Simulation summary

compound	symmetry	case	method	remark	result
Na₂LiAs	P6₃/mmc	-	the study of doping limits (r²SCAN, against HSE06's band edges)	-	p-type Fermi-level pinning energy above the valence-band maximum -0.29 eV; E_C − E_F at the n-type doping limit -0.62 eV
AlTe (aluminum monotelluride)	Fm3̄m	ε = +1.5% along [001], all other strain components zero	DFT (LDA)	without LO-TO splitting	ω_max(Γ) 156 1/cm
CaInCl₃	R3m	-	DFT-r2SCAN	-	VRH shear modulus G 10.69 GPa; aggregate Young's modulus Y (VRH) 27.68 GPa; C11 38.68 GPa; C12 15.77 GPa; C13 16.57 GPa
Al2B6N5P3	P3m1	-1.5% biaxial strain in the (0001) plane	DFT-PBEsol	-	lowest zone-centre optic mode frequency (negative when imaginary) 82.73 1/cm
LiBeP	P4/nmm	Si_{P}	r²SCAN with HSE06 band edges	-	number of unpaired electrons (q = +1) 0.00; number of unpaired electrons (q = 0) 1; number of unpaired electrons (q = -1) 0.00
Mg₂Ga₅Al₂	P1̄	-	DFT-r2SCAN	-	stiffness coefficient c44 21.4 GPa; stiffness coefficient c55 20.8 GPa; stiffness coefficient c66 20.2 GPa; stiffness coefficient c14 7.1 GPa
CaAlGeN₃	Cc	-	DFT-HSE06	-	calculated E_gap 3.9 eV
MoCu	P6₃/mmc	-	DFT (LDA)	-	mean atomic volume 14 A^3/atom